formula, space group, theory, result
InGa3P3Sb, Pmm2, PET-OMat-S (machine-learned potential), cell volume V (8 atoms) 193.1 Å³
AgTlTe (silver thallium telluride), "P4/nmm, no. 129", DFT (r2SCAN), cell volume V (6 atoms) 178.4 Å³
KBaP, F-43m, DFT (r2SCAN), cell volume V 445.3 Å³; number of atoms in the cell 12
ScCu2InO4 (scandium copper indium oxide), "P2/m, no. 10", revPBE, cell volume V (Z = 1) 112.9 Å³; volume per atom 14.11 Å³
InGaAlSb3 (indium gallium aluminum antimonide), "Imm2, no. 44", PET-OMAD-S (machine-learned potential), cell volume V 367.9 Å³; number of formula units Z 2
Ge3MoN3, "P-3m1, no. 164", DFT (r2SCAN), cell volume V (14 atoms) 188.3 Å³
PbSn intermetallic, "Cm, no. 8", vdW-DF-C09, cell volume V (Z = 8) 622.0 Å³
Li2FeF4 (lithium iron fluoride), "P-1, no. 2", DFT (r2SCAN), cell volume V (35 atoms) 350.7 Å³
LiScGe2O6, "Pmn21, no. 31", DFT (r2SCAN), cell volume V 185.4 Å³; number of atoms in the cell 20
α-zinc phosphide, "P42/nmc, no. 137", PET-OMat-S (machine-learned potential), cell volume V 753.6 Å³; number of atoms in the cell 40
lanthanum platinum borocarbide, "I4/mmm, no. 139", DFT (r2SCAN), cell volume V (12 atoms) 162.0 Å³
Tl2Ga2Sb2O7, "P-3m1, no. 164", DFT (r2SCAN), cell volume V (13 atoms) 244.1 Å³; volume per atom 18.78 Å³
Rb3Mg2HgBi3 intermetallic, "Pmmn, no. 59", r²SCAN+rVV10, cell volume V (Z = 2) 632.5 Å³
Zr8In4Zn3Ga intermetallic, "I4/mmm, no. 139", DFT (r2SCAN), cell volume V 644.0 Å³; number of atoms in the cell 32
niobium arsenide, "I41md, no. 109", PET-MAD-S 1.6 (machine-learned potential), cell volume V 140.4 Å³; number of atoms in the cell 8
scheelite-type LiBiF4, -, DFT (r2SCAN), cell volume V 311.5 Å³; number of atoms in the cell 24
Fe2Mo3O8, P63mc, vdW-DF-cx, cell volume V 282.4 Å³; number of atoms in the cell 26
Hf2Nb2C3N, "Pmmm, no. 47", hybrid DFT (HSE06), cell volume V 92.84 Å³; number of formula units Z 1
Y3PSb2, "Fmmm, no. 69", DFT (r2SCAN), cell volume V 662.1 Å³; number of atoms in the cell 24; volume per atom 27.59 Å³
Li3TaS4 (lithium tantalum sulfide), "I-42m, no. 121", r²SCAN+rVV10, cell volume V (16 atoms) 333.6 Å³
monoclinic gallium sesquisulfide, -, r²SCAN+D3(BJ)-ATM, cell volume V 430.6 Å³; number of formula units Z 4
VMoRu6, Amm2, PET-OMAD-S (machine-learned potential), cell volume V (16 atoms) 215.8 Å³
C9H12N8, "P-1, no. 2", r²SCAN+rVV10, cell volume V 517.9 Å³; number of atoms in the cell 58; volume per atom 8.930 Å³
Ru2Rh3Pt4 intermetallic, "C2/m, no. 12", DFT (PBEsol), cell volume V 254.3 Å³; number of formula units Z 2